When Ba1 Cl5 Mn1 (No. 9) is calculated with r²SCAN+U+rVV10 shifted to the HSE06 gap, the principal refractive index at 589 nm (axis inclined 8° to c) is 1.87, the refractive index (589 nm, nearly ⊥ bc plane) is 2.23 and the refractive index n along [010] at λ = 589 nm is 2.24.
When Cm2(CN2)3 (C2/m) is calculated with r²SCAN, the shortest C–N distance is 1.21 Å and the shortest Cm–N bond length is 2.41 Å.
We ran r²SCAN on Al1 Cr1 Ir1 V1 (No. 216) and found that its saturation magnetization is 0.22 T and its spin polarisation P(E_F) is -100 %.
We ran r²SCAN+DMFT at 600 K with a fixed double counting, paramagnetic on CoS2 (Pa-3) (double counting: fixed, bands: r2scan, kelvin: 600) and found that its theoretical paramagnetic-phase band gap from dynamical mean-field theory is 0.0 eV, its maximum single-axis long-lived local moment of the paramagnetic phase from DMFT is 0.75 μ_B and its largest instantaneous local magnetic moment along one axis from DMFT is 1.47 μ_B. In the lab, CoS2 (Pa-3) shows a band gap of 0 eV (a metal, no gap).
When Fe2 Na4 O5 (102̄) (No. 14) (O termination above Na₂FeO) is calculated with r²SCAN+U, the E_surf is 1.04 J m⁻².
We ran r²SCAN+U on As6 Ni17 O32 (No. 10) and found that its energy above the ground-state hull is 0.0 meV/atom and its volumetric mass density is 5.76 g/cm3.
When B1 Co1 W1 (210) (No. 62) (spin-restricted) is calculated with r²SCAN, the vacuum work function is 5.01 eV.
We ran r²SCAN on Al on Zn's site next to interstitial H in wurtzite ZnO (P63mc) and found that its binding energy (> 0 is attractive) for Al_Zn⁺¹ + Hᵢ⁺¹ → (Al_Zn-Hᵢ)⁺² is -0.53 eV.
When a BiTaO₄(010)/RuP₂(010) heterostructure is calculated with r²SCAN+rVV10 with HSE06 band edges, the valence-band offset (BiTaO₄ minus RuP₂) is -0.99 eV and the conduction-band offset (BiTaO₄ minus RuP₂) is 2.18 eV.
When the (10-1) surface of HgIn4Te2Se (P2/m) is calculated with r²SCAN+rVV10, the E_surf is 0.40 J m⁻².
We ran r²SCAN on Ir3 Si2 Y1 (No. 191) and found that its bulk elastic modulus is 225 GPa.
We ran r²SCAN on Co5 Pt1 (No. 65) and found that its ħω_p is 6.48 eV, its √⟨v_F²⟩ is 5.30 ×10⁵ m/s, its ρ_0λ product is 7.74 ×10⁻¹⁶ Ω m², its plasma frequency along the direction where it is lowest is 6.31 eV, its maximum plasma frequency is 6.66 eV and its resistivity–mean free path product along the best axis is 7.26 ×10⁻¹⁶ Ω m².
When Cd1 Mg14 O16 Zn1 (No. 123) (evaluated at temperature T = 600 K) is calculated with r²SCAN, the intragrain lattice thermal conductivity along a for a grain size of 100 nm is 4.7 W/m-K, the grain-interior phonon thermal conductivity parallel to b at 100 nm grain size is 4.7 W/m-K and the c-axis lattice thermal conductivity of a single 100 nm grain is 5.4 W/m-K.
We ran Boltzmann equation in r²SCAN+rVV10 on ordered Ag₂Te₀.₅S₂.₅ (No. 2) (temperature: 300) and found that its r2SCAN Boltzmann-equation mean phonon linewidth relative to frequency at room temperature is 17.01 %.
When ZrCuSiAs-type LaZnAsO (P4/nmm) is calculated with r²SCAN, the mean atomic volume is 19.1 Å^3/atom.
We ran r²SCAN+U on CaMnO(BO3) (Pnma) and found that its shortest B–O distance is 1.38 Å, its shortest Mn–O distance is 1.87 Å and its shortest Ca–O distance is 2.33 Å.
When Mo1 O5 Sr2 (No. 12) is calculated with r²SCAN (remark: has imaginary modes), the frequency of the most unstable phonon mode is -26 cm-1, the frequency of the highest phonon mode is 933 cm-1 and the ω_LO,max at Γ is 933 cm-1.
When Br6 Pu1 Rb1 Sn1 (No. 149) is calculated with r²SCAN+U, the formation energy per atom is -1.61 eV/atom.
When Cu2 Hf1 S3 (No. 12) is calculated with r²SCAN, the K/μ is 2.36, the longitudinal sound velocity v_L is 3.79 km s⁻¹, the transverse acoustic velocity is 1.97 km s⁻¹, the average sound velocity is 2.21 km s⁻¹, the θ_D is 248 K and the minimum lattice contribution to the thermal conductivity is 0.61 W/m-K.
When Cd1 Se2 Te4 Zn5 (No. 156) is calculated with r²SCAN, the CBM effective mass is 0.13 m₀.
When Ag2 Ga2 Mg1 (No. 12) is calculated with r²SCAN, the energy width ΔE of the hyperbolic window is 0.00 eV and the mean ε2 over 800–2500 nm (interband only, no Drude term) is 51.
When jeppeite (K2Ti6O13) (C2/m) (at 300 K) is calculated with r²SCAN, the median v_g of heat-carrying phonons along the direction of lowest κ is 2.4 km s⁻¹ and the median lifetime of phonons carrying heat along the worst-conducting direction is 8.3 ps.
When Li2 P1 Rb1 S4 (No. 121) is calculated with r²SCAN, the lowest optical-branch frequency at the BZ center (negative for an imaginary mode) is 70.14 cm-1, the average high-frequency dielectric constant is 3.777, the orientationally averaged refractive index in the long-wavelength limit is 1.943 and the double refraction (n_e − n_o) is 0.011.
When Ba3 Ga2 Ge4 (No. 12) is calculated with r²SCAN, the formation energy per atom is -0.61 eV/atom.
When barium substituting for hafnium complexed with tungsten substituting for hafnium in monoclinic hafnium oxide (No. 14) is calculated with HSE06 (remark: the host may rearrange around Ba_Hf–W_Hf(+3); shallow levels aren't counted), the maximum stable defect charge q is 3 e.
When Ca2 Li3 N4 P1 (No. 4) is calculated with r²SCAN, the bulk elastic modulus is 83 GPa.
We ran r²SCAN with HSE06 band edges on nitrogen substituting for oxygen in F2 Mg2 O3 Se1 (No. 62) (Wyckoff 4c, x = 0.16, y = 0.25, z = 0.1) and found that its no. of unpaired e⁻ (charge +1) is 0.00, its no. of unpaired e⁻ (charge 0) is 1 and its no. of unpaired e⁻ (charge -1) is 0.00.
We ran BEEF-vdW on aluminum substituting for nickel in awaruite (Ni₃Fe) (substitution level 1/24) (remark: doubtful: it includes the strain energy of another functional's geometry) and found that its ΔE_sub is -0.76 eV.
We ran HSE06 on BaWF6 (C2/m) and found that its largest unsigned sphere-projected magnetic moment among tungsten sites is 0.91 μ_B.
When amorphous Ti49Ta31Al20 oxide is calculated with r²SCAN+rVV10 (remark: a learned potential made the glass), the electronic dielectric constant ε_el is 4.55 and the ε_static is 21.5.
We ran r²SCAN on Au2 F7 K1 (No. 15) and found that its V_zz at the K nucleus is 1.21 ×10²¹ V/m², its potassium electric field gradient (EFG) asymmetry parameter is 0.30, its K quadrupolar coupling magnitude is 1.77 MHz and its highest nuclear quadrupole resonance frequency of potassium is 0.899 MHz.
When NbPtGe (Pnma) is calculated with r²SCAN, the Fermi-level DOS projected onto Nb 4d orbitals (per eV per Nb atom) is 1.00, the Fermi-level DOS projected onto Pt 5d orbitals (per eV per Pt atom) is 0.35, the Fermi-level DOS projected onto Ge 4s orbitals (per eV per Ge atom) is 0.013 and the Fermi-level DOS projected onto Ge 4p orbitals (per eV per Ge atom) is 0.16.